Calculated properties

When diantimony pentasulfide (Sb2S5) (C2/c, No. 15) is calculated with r²SCAN-L, the cell volume (Z = 4) is 698.4 Å³ and the volume per atom is 24.94 Å³.
When zinc blende ZnSe (F-43m, No. 216) is calculated with Stillinger-Weber (force field), the cell volume is 182.2 Å³ and the number of formula units Z is 4.
When Si4Ge3Sn (Cmm2, No. 35) is calculated with DFT-PBEsol, the cell volume is 361.3 Å³ and the number of formula units Z is 2.
We ran DFT (r2SCAN) on Li4HgP2 (R-3m, No. 166) and found that its cell volume (hexagonal axes, 21 atoms) is 399.4 Å³.